Task: estimate the r2SCAN+rVV10 result for AsSb₂Te [R-3m].
Answer: volume of the conventional unit cell (hexagonal axes) 328.1 Å³ and number of atoms in the cell 12